Calculated properties

Crystal	Symmetry	Theory	Result
Pd₈Be₇	Pm3̄m, no. 221	r2SCAN	unit cell volume 173.4 Å³; number of atoms in the cell 15
Y3MgAgAu2Cd2	Amm2	r2SCAN	unit cell volume (18 atoms) 407.5 Å³